crystal	space group	method	result
cubic K2SnBr6	Fm-3m	r²SCAN	cell volume 1203 Å³; number of formula units Z 4; volume per atom 33.43 Å³
CoIr5	Cmmm, no. 65	r²SCAN	cell volume 165.2 Å³; number of formula units Z 2; volume per atom 13.77 Å³
MgScIrCu	F-43m, no. 216	PBEsol	cell volume 249.9 Å³; number of atoms in the cell 16; volume per atom 15.62 Å³
Bi2Ge5S8	Cm, no. 8	r2SCAN+rVV10	cell volume 676.2 Å³; number of formula units Z 2